Calculated properties

Bi$_2$Mn$_4$O$_9$ (bismuth manganese oxide) (space group Pbam); PBE+U; cell volume V (Z = 2): 427.2 Å³; volume per atom: 14.24 Å³
Na2UF6 (space group #147); r²SCAN+U; cell volume V: 229.7 Å³; number of atoms in the cell: 18; volume per atom: 12.76 Å³